DFT results

When amorphous 57.3Ta2O5-24.5La2O3-18.2SiO2 (mol%) is calculated with r2SCAN+rVV10 (remark: a learned potential made the glass), the mass density ρ_m is 6.841 g/cm³, the elastic modulus is 80.7 GPa, the mean coordination of the cations is 5.99, the mean bond length is 2.137 angstrom and the ΔE_form is -3.23 eV/atom. When Zr7ReB16 (No. 191) is calculated with r2SCAN, the mass per unit volume is 6.89 g/cm³, the energy relative to competing phases is 83 meV/atom, the cohesive energy (E_coh) is 7.01 eV/atom and the Fermi-level density of states is 0.21 per eV per atom. We ran r2SCAN+rVV10 on Ca3C12BrF (No. 156) and found that its mass per unit volume is 2.79 g/cm³, its energy relative to competing phases is 72 meV/atom, its cohesive energy (E_coh) is 6.58 eV/atom and its Fermi-level density of states is 0.17 per eV per atom. We ran r2SCAN on AgIn5Ga4 (No. 123) and found that its mass per unit volume is 7.32 g/cm³. We ran r2SCAN on ZnGaN2 (No. 166) and found that its mass per unit volume is 5.81 g/cm³, its energy relative to competing phases is 107 meV/atom, its cohesive energy (E_coh) is 3.71 eV/atom and its Fermi-level density of states is 0.05 per eV per atom. When Y3Sb (No. 86) is calculated with r2SCAN, the mass per unit volume is 5.37 g/cm³, the energy relative to competing phases is 8 meV/atom, the cohesive energy (E_coh) is 4.45 eV/atom and the Fermi-level density of states is 0.75 per eV per atom. When Hf7ZrSn8F48 (No. 225) is calculated with r2SCAN0, the mass per unit volume is 3.91 g/cm³ and the energy relative to competing phases is 84 meV/atom. We ran r2SCAN on Y5Ni2Au (No. 140) and found that its mass per unit volume is 6.69 g/cm³.